Ra₂Cu₃O₄Br₂ (I4/mmm) was studied in r2SCAN, where its energy above hull equals 5 meV/atom, its cohesive energy equals 4.21 eV/atom, its states at Fermi level equals 0.15 per eV per atom, its unenhanced Sommerfeld coefficient equals 3.8 mJ/(mol K²), its density equals 5.91 g/cm³ and its formation energy with spin-orbit coupling equals -1.607 eV/atom.
Co₂Ni₅Pt₄ (C2/m) was studied in r2SCAN, where its energy above hull equals 99 meV/atom, its cohesive energy equals 5.06 eV/atom, its states at Fermi level equals 0.90 per eV per atom, its unenhanced Sommerfeld coefficient equals 23.3 mJ/(mol K²), its density equals 14.09 g/cm³ and its formation energy with spin-orbit coupling equals -0.015 eV/atom.